When the AlNiP(110) surface [F-43m] (slab thickness = 15.4 Å) is calculated with r2SCAN, the mean distance to the nearest neighbour is 2.317 Å, the distance between the film's outermost nuclei is 13.63 Å and the shortest distance between two atoms is 2.252 Å. We ran r2SCAN+U on ZnNiCrO9P2 [Pnma] and found that its hole mass (along b) is 1.8 m_e, its hole mass (along c) is 15 m_e and its hole mass (along a) is 37 m_e. We ran r2SCAN on the InLiP2O7(001) surface [P2_1] (outermost layer half a layer of O, subsurface PO, half a layer of O and O, from the bulk band edges) and found that its surface electron affinity is 5.39 eV. We ran r2SCAN on Ag2CuY8 [C2/m] and found that its plasma frequency is 1.89 eV, its rms Fermi velocity is 2.02 ×10⁵ m/s, its resistivity times mean free path is 29.3 ×10⁻¹⁶ Ω m², its lowest plasma frequency is 1.71 eV, its highest plasma frequency is 2.15 eV and its resistivity times mean free path along best axis is 24.1 ×10⁻¹⁶ Ω m². We ran DD-RSH-CAM on AlGa2BiN4 [I-4] and found that its computed smallest direct gap is 2.010 eV. When ZrCu2Cs2Te4 [C222] is calculated with HSE06, the lattice constant a is 6.287 Å, the lattice constant b is 15.72 Å, the lattice constant c is 6.337 Å, the density is 5.274 g/cm³ and the mean distance to the nearest neighbour is 2.962 Å. We ran r2SCAN+D3(BJ) on B2Al4N5As [P3m1] and found that its computed band gap is 0.00 eV. We ran r2SCAN+rVV10 on C20H26O16Zn2 [P-1] and found that its electrons per atom (filled shells, Zn 3d) is 10, its band centre from the valence band top (filled shells, Zn 3d) is -4.51 eV, its electrons per atom (filled shells, H 1s) is 0.5, its band centre from the valence band top (filled shells, H 1s) is -6.11 eV, its electrons per atom (filled shells, C 2p) is 2.6 and its band centre from the valence band top (filled shells, C 2p) is -5.07 eV. We ran a dielectric-dependent hybrid + SOC on β-Al0.25In0.25Ga1.5O3/β-In0.5Ga1.5O3 on β-Al0.25In0.25Ga1.5O3(010) and found that its electron barrier from the first layer into the second is -0.462 eV, its computed first layer's gap is 4.944 eV and its computed second layer's gap is 4.457 eV. We ran HSE06 on IrAg7 [Fm-3m] (remark: without LO-TO splitting) and found that its highest zone-center phonon is 179 cm⁻¹. When Sc3MnSe6 [R3] is calculated with r2SCAN, the states at the Fermi level is 0.40 per eV per atom. When a neutral Al vacancy (next to 4 Co and 4 Ir) in IrCo4Al5 [Cmmm] (40-atom cell, from the pure elements) is calculated with r2SCAN (remark: doubtful: it includes the strain energy of another functional's geometry), the formation energy is 2.72 eV.